Computed values

At the r2SCAN+SOC level, Cs2SrV4O12 (P4/mmm) shows a valence-band spin-splitting energy of 0.00 meV, a spin-splitting parameter α of the valence band of 0.00 eV Å, a magnitude of the conduction-band spin splitting of 0.00 meV and a CB spin-splitting coefficient α of 0.00 eV Å.
At the r2SCAN+rVV10 level, the (010) surface of Ag2CdGeTe3Se (Cm) (top layer CdGeTeSe, then AgTe, from the bulk band edges) shows a conduction band minimum below the vacuum level of 5.00 eV.
At the r2SCAN level, MnPd7Ge2 (I4/mmm) shows a mean Bader basin volume V_Bader of Mn of 11.3 Å3, a mean Bader basin volume V_Bader of Pd of 17.3 Å3 and a mean Bader basin volume V_Bader of Ge of 12.7 Å3.
According to r2SCAN+rVV10, C15H11FO (Cc) has an electron DOS effective mass of 4.3 mₑ, an electron effective density of states (Nc) at 300 K of 2.2e+20 cm⁻³, an energy distance from the lowest conduction band to the next of 0.02 eV, a hole effective mass mp* of 12 mₑ, a density-of-states mass md* for holes of 11 mₑ and an effective valence band density of states (300 K) of 9.2e+20 cm⁻³.